DFT results

We ran r²SCAN+rVV10 on Na2FeF4 (space group Cm) and found that its conventional cell volume is 183.8 Å³ and its number of formula units Z is 2.
When Na2Ag3F4Br (space group Cm) is calculated with LDA, the unit cell volume (Z = 2) is 298.2 Å³.